{"formula": "AlN", "case": "nearest-neighbor O_N–N_i pair", "xc": "PBE0", "remark": "the host may rearrange around O_N–N_i(+1)", "(1+/0) charge transition level above the VBM [eV]": 2.13}
{"formula": "MnZrO3", "sg": "R3c", "xc": "r2SCAN+U", "C11 [GPa]": 294, "C12 [GPa]": 145, "C13 [GPa]": 121, "C33 [GPa]": 237, "C44 [GPa]": 77.7, "C14 [GPa]": 0.4}
{"formula": "Cs2Pr2PaSe6", "sg": "C2/m", "xc": "r2SCAN+rVV10", "shortest Pa–Se distance [Å]": 2.87, "shortest Pr–Se distance [Å]": 2.99, "shortest Cs–Se distance [Å]": 3.61}
{"formula": "ordered SnTe0.75Se0.25", "sg": "Cmmm", "case": "free holes", "xc": "HSE06+SOC", "peak thermoelectric power factor per relaxation time at 600 K for a thermopower magnitude of 100 μV/K or more [×10¹⁰ W/(m K² s)]": 66}
{"formula": "RbCeMnSe3", "sg": "Cmcm", "xc": "r2SCAN+rVV10 shifted to the HSE06 gap", "refractive index for 589 nm light polarised parallel to the a-axis": 2.24, "RI at 589 nm (along b)": 2.07, "refractive index along the c axis at 589 nm": 2.24}
{"formula": "NbV2Mn3", "sg": "P4/mmm", "xc": "r2SCAN meta-GGA", "ρ × λ (worst axis) [×10⁻¹⁶ Ω m²]": 112}
{"formula": "reidite (ZrSiO4)", "case": "Br_O defect, 1 in 16", "xc": "MACE-MPA-0 (machine-learned potential)", "energy of substitution [eV]": 5.38}
{"formula": "CsNaZn2P2", "sg": "P-3m1", "xc": "r2SCAN shifted to the HSE06 gap", "calculated onset energy in excess of the band gap Eg [eV]": 0.39, "direct absorption edge (α = 10 μm⁻¹) [eV]": 2.55, "α_direct at λ = 589 nm [per μm]": 5.9, "maximum theoretical PV efficiency for a 0.5-micrometer-thick absorber (direct absorption only) [%]": 20.7}